Computed values

r²SCAN gives Zr4GaP (space group P4/mcc) a quadrupole coupling size (Ga) of 25.6 MHz, a highest NQR line (Ga) of 12.8 MHz, a field gradient Vzz (P) of 7.81 ×10²¹ V/m² and a field gradient's asymmetry (P) of 0.00.